compound, space group, case, measured, theory, result
ordered Ga0.5Al1.5O3, "P-1, No. 2", -, -, r²SCAN, "square root of the a-axis mean-square displacement of Ga at 298 K 0.055 angstrom; RMS atomic displacement (Ga, b axis, 298 K) 0.056 angstrom; root-mean-square displacement of gallium along the c axis at 298 K 0.062 angstrom; square root of the a-axis mean-square displacement of Al at 298 K 0.060 angstrom; RMS atomic displacement (Al, b axis, 298 K) 0.057 angstrom; root-mean-square displacement of aluminum along the c axis at 298 K 0.060 angstrom"
TiMo, Pmmn, "(010) surface, 4.4 Å film", -, r²SCAN, electronic DOS in a window of about ±0.2 eV centered on the Fermi energy 1.139 states/eV per atom
La8In2Sn, "Immm, No. 71", -, -, r²SCAN, La 5d electron count per atom (filled states) 2.2; normalized first moment of the occupied La 5d projected density of states about EF -1.17 eV; La 4f electron count per atom (filled states) 0.1; normalized first moment of the occupied La 4f projected density of states about EF -0.84 eV; In 5s electron count per atom (filled states) 1.2; normalized first moment of the occupied In 5s projected density of states about EF -5.34 eV
Hf2Ga2N, P1, -, -, r²SCAN, energy relative to competing phases 64 meV/atom; cohesive energy Ec 5.64 eV atom⁻¹; Fermi-level density of states 0.29 per eV per atom
BiSnSe2, "R-3m, No. 166", -, -, r2SCAN+rVV10, theoretical band gap 0.00 eV
Pd6Zn5Sb, "Cmmm, No. 65", -, -, r²SCAN, unscreened free-carrier plasma energy ħω_p 5.28 eV; smallest principal Drude plasma energy ħω_p 4.84 eV; lowest plasmon energy 11.95 eV; −ε′/ε″ (633 nm) 0.79; solar absorptance at zero transmittance 34 %; fraction of daylight transmitted by a 10-nm-thick film 42 %
HfCd, P4/nmm, -, -, r2SCAN+rVV10, intraband plasma frequency for a-axis polarisation 4.86 eV; b-axis plasma frequency 4.86 eV; c-axis plasma energy ħω_p 4.14 eV; ωp (maximum over directions) 4.86 eV
LaSc3S6, P21/m, holes, -, HSE06 with spin–orbit coupling, "S (600 K, doping 1e+18 cm⁻³) 533 uV/K; S (600 K, doping 1e+19 cm⁻³) 336 uV/K; S (600 K, doping 1e+20 cm⁻³) 152 uV/K; S (600 K, doping 1e+21 cm⁻³) 27 uV/K"
La2CuPdO6, P21/c, -, -, r2SCAN+U, distance to the convex hull 0.0 meV/atom; mass density 7.28 g/cc
NiPd3Se6, "R3, No. 146", -, -, r²SCAN, maximum local spin magnetic moment μ_spin within a sphere 0.46 Bohr magnetons
Sc3PdAl3Ge2, "P-62m, No. 189", -, -, r²SCAN, absolute value of the nuclear quadrupole coupling constant of palladium 7.90 MHz; Pd NQR frequency ν_NQR (highest line) 2.37 MHz; EFG Vzz (Al) -1.63 ×10²¹ V/m²; aluminum electric field gradient (EFG) asymmetry parameter 0.35; absolute value of the nuclear quadrupole coupling constant of aluminum 5.78 MHz; Al NQR frequency ν_NQR (highest line) 1.69 MHz
beta-K2SO4-type Ba2SiO4, -, -, formation enthalpy -2287.8 kJ/mol (298 K), r²SCAN, heat of formation -3.26 eV atom⁻¹